{"compound": "SbTh", "space_group": "Pm3̄m", "method": "PET-MAD-S 1.6 (machine-learned potential)", "unit-cell volume [Å³]": 58.29, "number of atoms in the cell": 2}
{"compound": "AgSr₂Zn", "space_group": "P4/mmm", "method": "DFT (r2SCAN)", "unit cell volume (Z = 1) [Å³]": 117.9, "volume per atom [Å³]": 29.47}
{"compound": "BaO₆Ru₂Sr", "space_group": "Fm3̄m", "method": "MACE-MPA-0 (machine-learned potential)", "volume of the conventional unit cell [Å³]": 521.0, "number of formula units Z": 4}
{"compound": "CsCuBr3", "space_group": "I4/mmm", "method": "MACE-MPA-0 (machine-learned potential)", "unit-cell volume [Å³]": 661.1, "number of formula units Z": 4, "volume per atom [Å³]": 33.05}
{"compound": "CSi₁₄Sn", "space_group": "P4̄2m", "method": "PET-OMat-S (machine-learned potential)", "unit cell volume (16 atoms) [Å³]": 313.2}
{"compound": "InPd₂RhSn₂Y₃", "space_group": "Amm2", "method": "DFT (PBEsol)", "conventional cell volume (Z = 2) [Å³]": 374.8}
{"compound": "F₆GaKTl₂", "space_group": "R3̄", "method": "DFT (PBEsol)", "unit cell volume (hexagonal axes, Z = 3) [Å³]": 509.7}
{"compound": "CaCl2", "space_group": "Pbcn", "method": "hybrid DFT (HSE06)", "unit cell volume (Z = 4) [Å³]": 339.1}
{"compound": "Ca₃Pd₅Y₂", "space_group": "P4/mmm", "method": "DFT (r2SCAN)", "conventional cell volume [Å³]": 215.7, "number of formula units Z": 1}
{"compound": "In₂Te₅", "space_group": "C2/m", "method": "r2SCAN+rVV10", "conventional cell volume (14 atoms) [Å³]": 485.4, "volume per atom [Å³]": 34.67}
{"compound": "CsKWF6", "space_group": "P4/nmm", "method": "DFT (LDA)", "cell volume V [Å³]": 295.8, "number of formula units Z": 2}
{"compound": "KLa2RuO6", "space_group": "C2/m", "method": "hybrid DFT (HSE06)", "remark": "not the ground state", "unit-cell volume (20 atoms) [Å³]": 302.6}